Computed values

1. tetragonal BiGd₄SbS₄ (No. 123): hybrid DFT (HSE06) (remark: another spin order may be lower) magnetic moment per formula unit 28.06 μB
2. BiTi2O6 (P-62m): r2SCAN+rVV10 net magnetic moment 0.86 μB/formula unit
3. CrBr3 (R-3): r2SCANh magnetic moment 3.0 μB/formula unit
4. laitakarite (Bi4Se3) (R-3m): r2SCAN+rVV10 net magnetic moment 0.00 μB/formula unit
5. monoclinic VNaRb₂I₆ (No. 12): r2SCAN+rVV10 (remark: the magnetic order is undecided) total magnetization per formula unit 0.00 Bohr magnetons
6. rhombohedral Al₈Cu₉La₂ (No. 166): DFT (PBE) total magnetization per formula unit 0.00 Bohr magnetons
7. Ir2Co4Pt (Imm2): DFT (PBEsol) (remark: doubtful; another spin order may be lower) total spin moment 5.13 μB/formula unit
8. orthorhombic IrOs₂Ta₂Zr (No. 65): DFT (r2SCAN) total magnetic moment 0.00 μB per formula unit
9. hexagonal Al₃CuNi₂Sc₃ (No. 189): DFT (r2SCAN) magnetic moment per formula unit 0.00 μB
10. CrGe2Br6 (C2/m): r2SCAN+U+rVV10 magnetic moment per formula unit 4.00 μB
11. orthorhombic AlGaI₂Cl₂ (No. 42): r2SCAN+D4 total spin moment 0.00 μB/formula unit
12. orthorhombic Hg₃CsCl₅ (No. 63): r2SCAN+rVV10 total spin moment 0.00 μB/formula unit
13. tetragonal USAs (No. 129): PBEsol+SOC (remark: doubtful) net magnetic moment 1.55 μB/formula unit
14. orthorhombic Y₃Rb₃Se₄S₂ (No. 63): DFT (r2SCAN) total magnetic moment 0.00 μB per formula unit
15. ZrMo2O8 (C2/c): DFT (r2SCAN) magnetic moment per formula unit 0.00 μB
16. Ca2CrF6 (Imma): DFT (PBE) magnetic moment 0.00 μB/formula unit
17. tetragonal MnSr₂I₂F₄ (No. 139): r2SCAN+rVV10 net moment per formula unit 0.00 μB
18. tetragonal In₂Mo₁₅V₂ (No. 123): DFT (r2SCAN) magnetic moment 0.00 μB per formula unit
19. monoclinic W₄Ta₃Hf₅C₁₂ (No. 12): DFT (r2SCAN) net magnetic moment 0.00 μB/formula unit
20. monoclinic Ir₃O₅ (No. 6): DFT (r2SCAN) (remark: the magnetic order is undecided) total spin moment 0.1 μB/formula unit
21. tetragonal CuZr (No. 129): DFT (r2SCAN) total magnetic moment 0.00 μB per formula unit
22. rhombohedral AlVSe₃ (No. 155): PBEsol+U (remark: another spin order may be lower) total magnetic moment 2.00 μB per formula unit
23. orthorhombic Be₂MnP₂ (No. 58): DFT (r2SCAN) total magnetic moment 0.00 μB per formula unit
24. trigonal Y₂CI₂ (No. 164): r2SCAN+rVV10 magnetic moment per formula unit 0.00 μB